DFT results

Task: estimate the r2SCAN+U result for monoclinic Ca₂NiIrO₆ [C2/m].
Answer: nearest neighbours (Ir–O) 1.93 Å, nearest neighbours (Ni–O) 2.03 Å and nearest neighbours (Ca–O) 2.29 Å

Task: estimate the DFT (r2SCAN) result for rhombohedral La₃SnO₆ [R3̄].
Answer: nearest neighbours (Sn–O) 2.10 Å and nearest neighbours (La–O) 2.35 Å

Task: estimate the DFT (r2SCAN) result for hexagonal BaYGe₄N₇ [P6₃mc].
Answer: nearest neighbours (Ge–N) 1.82 Å, nearest neighbours (Y–N) 2.33 Å and nearest neighbours (Ba–N) 3.10 Å

Q: What does DFT (r2SCAN) give for orthorhombic SrLaCuSi₃ [Fmmm]?
A: The nearest neighbours (Cu–Si) is 2.33 Å, the nearest neighbours (La–Si) is 3.23 Å and the nearest neighbours (Sr–Cu) is 3.27 Å.

Task: estimate the DFT (r2SCAN) result for rhombohedral Sr₂Ni₅Zn₁₂ [R3̄m].
Answer: nearest neighbours (Ni–Ni) 2.47 Å, nearest neighbours (Ni–Zn) 2.48 Å and nearest neighbours (Sr–Ni) 3.12 Å

Task: estimate the r2SCAN+rVV10 result for monoclinic Tl₄SIF [P2₁/m].
Answer: nearest neighbours (Tl–F) 2.45 Å, nearest neighbours (Tl–S) 2.79 Å and nearest neighbours (Tl–I) 3.42 Å

Q: What does DFT (r2SCAN) give for monoclinic TlNiNpS₃ [P2₁/m]?
A: The nearest neighbours (Ni–S) is 2.26 Å, the nearest neighbours (Np–S) is 2.66 Å and the nearest neighbours (Tl–S) is 3.23 Å.

Task: estimate the r2SCAN+rVV10 result for monoclinic AcBiAs₂ [Pm].
Answer: nearest neighbours (Bi–As) 2.80 Å and nearest neighbours (Ac–As) 3.12 Å

Q: What does r2SCAN+rVV10 give for C16H14CdO7 [P-1]?
A: The nearest neighbours (H–O) is 0.98 Å, the nearest neighbours (H–C) is 1.08 Å, the nearest neighbours (C–O) is 1.25 Å, the nearest neighbours (C–C) is 1.38 Å and the nearest neighbours (Cd–O) is 2.21 Å.

Task: estimate the DFT (r2SCAN) result for MgAgAs [F-43m].
Answer: nearest neighbours (Ag–As) 2.72 Å and nearest neighbours (Mg–As) 2.72 Å

Q: What does DFT (r2SCAN) give for orthorhombic Mg₁₄VSn [Amm2]?
A: The nearest neighbours (Mg–Mg) is 3.06 Å, the nearest neighbours (Mg–V) is 3.08 Å and the nearest neighbours (V–Sn) is 3.11 Å.

Task: estimate the DFT (r2SCAN) result for orthorhombic Ti₃Ni₄Si₄ [Immm].
Answer: nearest neighbours (Ni–Si) 2.25 Å and nearest neighbours (Ti–Si) 2.60 Å

Task: estimate the DFT (r2SCAN) result for LiYRuH6 [F-43m].
Answer: nearest neighbours (Ru–H) 1.69 Å, nearest neighbours (Li–H) 2.42 Å and nearest neighbours (Y–H) 2.42 Å

Task: estimate the r2SCAN+U+rVV10 result for trigonal K₂LiMnCl₆ [P3̄m1].
Answer: nearest neighbours (Mn–Cl) 2.40 Å, nearest neighbours (Li–Cl) 2.49 Å and nearest neighbours (K–Cl) 3.38 Å

Task: estimate the r2SCAN+U+rVV10 result for CsNiI3 [P63/mmc].
Answer: nearest neighbours (Ni–I) 2.78 Å and nearest neighbours (Cs–I) 3.99 Å

Task: estimate the r2SCAN+rVV10 result for tetragonal Al₂GeTe₄ [I4̄].
Answer: nearest neighbours (Al–Te) 2.63 Å and nearest neighbours (Ge–Te) 2.90 Å

Task: estimate the DFT (r2SCAN) result for tetragonal BaAgSn₃ [I4mm].
Answer: nearest neighbours (Ag–Sn) 2.75 Å and nearest neighbours (Ba–Sn) 3.76 Å

Task: estimate the DFT (r2SCAN) result for Ca2NiCu3Sb4 [P-4m2].
Answer: nearest neighbours (Cu–Sb) 2.52 Å, nearest neighbours (Ni–Sb) 2.60 Å and nearest neighbours (Ca–Ni) 3.29 Å

Task: estimate the DFT (r2SCAN) result for cubic MgZrIrAl [F4̄3m].
Answer: nearest neighbours (Mg–Al) 2.78 Å, nearest neighbours (Mg–Zr) 2.78 Å and nearest neighbours (Zr–Ir) 2.78 Å

Task: estimate the r2SCAN+rVV10 result for BaAgCuSe2 [Cmme].
Answer: nearest neighbours (Cu–Se) 2.28 Å, nearest neighbours (Ag–Se) 2.76 Å and nearest neighbours (Ba–Se) 3.32 Å

Q: What does DFT (r2SCAN) give for monoclinic Ag₂Cu₃F₁₀ [C2/m]?
A: The nearest neighbours (Cu–F) is 1.82 Å and the nearest neighbours (Ag–F) is 2.32 Å.

Q: What does DFT (r2SCAN) give for tetragonal La₄CoRu₃Si₄ [P4̄m2]?
A: The nearest neighbours (Co–Si) is 2.40 Å, the nearest neighbours (Ru–Si) is 2.40 Å, the nearest neighbours (La–Co) is 3.08 Å and the nearest neighbours (La–Ru) is 3.08 Å.

Task: estimate the DFT (r2SCAN) result for trigonal Sc₂AlF₉ [P3̄m1].
Answer: nearest neighbours (Al–F) 1.81 Å and nearest neighbours (Sc–F) 2.00 Å

Task: estimate the DFT (r2SCAN) result for monoclinic Sr₂Ac₃PaN₆ [C2/m].
Answer: nearest neighbours (Pa–N) 2.34 Å, nearest neighbours (Ac–N) 2.57 Å and nearest neighbours (Sr–N) 2.76 Å